Calculated properties

r2SCAN run on Ba2Pd in Pnnm finished: volume of the conventional unit cell (Z = 2) = 269.8 Å³
SCAN+rVV10 run on In2Ti3 in R-3m (remark: doubtful) finished: volume of the conventional unit cell (hexagonal axes, Z = 3) = 279.5 Å³
r2SCAN+rVV10 run on InCdCs2OF5 in I4mm finished: volume of the conventional unit cell = 342.0 Å³, number of formula units Z = 2
r2SCAN+U run on CrFeKF6 in C2/c finished: volume of the conventional unit cell = 560.5 Å³, number of formula units Z = 4
r2SCAN run on TiSi2N4 in Pnma finished: volume of the conventional unit cell (28 atoms) = 325.6 Å³, volume per atom = 11.63 Å³
PET-OMat-S (machine-learned potential) run on HfTi2VO8 in Cmm2 finished: volume of the conventional unit cell (Z = 2) = 266.8 Å³
r2SCAN+U run on TlFeO(CO3) in P-1 finished: volume of the conventional unit cell (Z = 2) = 178.6 Å³, volume per atom = 12.76 Å³
PET-MAD-S 1.6 (machine-learned potential) run on Pb2CGe in R3m finished: volume of the conventional unit cell (hexagonal axes) = 303.3 Å³, number of formula units Z = 3, volume per atom = 25.27 Å³
PBE run on Fe9Ti7Si2 in R-3m finished: volume of the conventional unit cell (hexagonal axes) = 704.7 Å³, number of formula units Z = 3
r2SCAN+rVV10 run on AlFe2SbS5 in P2_1 finished: volume of the conventional unit cell (18 atoms) = 282.8 Å³
r2SCAN run on In5Al in P4/mmm finished: volume of the conventional unit cell (Z = 1) = 147.8 Å³
r2SCAN+D3(BJ) run on SrZnSi in P63/mmc finished: volume of the conventional unit cell (6 atoms) = 140.2 Å³, volume per atom = 23.37 Å³
rev-vdW-DF2 run on CdZnMgSeTe2 in C2 finished: volume of the conventional unit cell = 725.3 Å³, number of formula units Z = 4
r2SCAN run on WMoTi4C4 in Pm finished: volume of the conventional unit cell = 116.1 Å³, number of formula units Z = 1, volume per atom = 11.61 Å³
r2SCAN run on Zr4GaGe in I422 finished: volume of the conventional unit cell = 242.2 Å³, number of formula units Z = 2
r2SCAN+D3(BJ) run on Bi2OSe2 in P4/nmm finished: volume of the conventional unit cell (10 atoms) = 238.5 Å³
r2SCAN+rVV10 run on lead(II) selenide in Cmcm finished: volume of the conventional unit cell (8 atoms) = 227.3 Å³
PBEsol run on Sc3InN4 in Pm-3m finished: volume of the conventional unit cell = 92.59 Å³, number of atoms in the cell = 8
r2SCAN run on PdNi2CoN in P4/mmm finished: volume of the conventional unit cell = 53.90 Å³, number of formula units Z = 1
TM run on Fr2AgBiBr2Cl4 in I4/mmm finished: volume of the conventional unit cell (20 atoms) = 652.2 Å³
MACE-MPA-0 (machine-learned potential) run on Al3Hf2 in Fdd2 finished: volume of the conventional unit cell (40 atoms) = 722.4 Å³
r2SCAN run on face-centered cubic gold finished: volume of the conventional unit cell (4 atoms) = 70.37 Å³
vdW-DF-cx run on MgGeP2 in Pna21 finished: volume of the conventional unit cell = 363.5 Å³, number of formula units Z = 4
PBEsol run on La2Pd2Pb in P4/mbm finished: volume of the conventional unit cell = 243.2 Å³, number of formula units Z = 2
r2SCAN+rVV10+SOC run on Mo4TiNb in Cmmm finished: volume of the conventional unit cell (Z = 2) = 190.6 Å³, volume per atom = 15.89 Å³
r2SCAN run on Be4TaC3 in R-3m finished: volume of the conventional unit cell (hexagonal axes) = 378.7 Å³, number of formula units Z = 6, volume per atom = 7.890 Å³
r2SCAN run on CuNiTe in F-43m finished: volume of the conventional unit cell = 197.7 Å³, number of formula units Z = 4
PBE run on Cu3AgBr4 in P-43m finished: volume of the conventional unit cell (Z = 1) = 202.1 Å³
HSE06 run on GaV4C2P in P-6m2 finished: volume of the conventional unit cell = 89.35 Å³, number of formula units Z = 1
PET-OMAD-S (machine-learned potential) run on Zn4N in Pm-3m finished: volume of the conventional unit cell = 68.41 Å³, number of formula units Z = 1
r2SCAN run on orthorhombic barium indate finished: volume of the conventional unit cell (36 atoms) = 615.0 Å³
PBE+D3(BJ) run on AlGaIn2O6 in P-6m2 finished: volume of the conventional unit cell = 116.3 Å³, number of formula units Z = 1